First-principles data

Crystal	Space group	Method	Result
MnAl$_{2}$Te$_{4}$ (manganese aluminum telluride)	I-4	r2SCAN with spin–orbit coupling	anisotropy constant K 0.058 MJ/m³; magneto-crystalline anisotropy energy E$_{MCA}$ 0.080 meV per magnetic atom
FeNi5	Amm2	r2SCAN with spin–orbit coupling	anisotropy constant K 0.15 MJ/m³; magneto-crystalline anisotropy energy E$_{MCA}$ 0.0099 meV per magnetic atom; magnetocrystalline anisotropy field μ₀H_A 0.32 T; magnetic hardness parameter κ 0.37; theoretical (BH)_max 213 kJ/m³; total spin magnetisation (μ₀M_spin) 1.15 T
FeCuZn4	Cmmm	r2SCAN with spin–orbit coupling	anisotropy constant K 0.38 MJ/m³; magnetocrystalline anisotropy field μ₀H_A 2.6 T; magnetic hardness parameter κ 1.93; theoretical (BH)_max 25 kJ/m³; total spin magnetisation (μ₀M_spin) 0.36 T
CrMnGaC	P-3m1	r2SCAN with spin–orbit coupling	anisotropy constant K 0.57 MJ/m³; magneto-crystalline anisotropy energy E$_{MCA}$ 0.081 meV per magnetic atom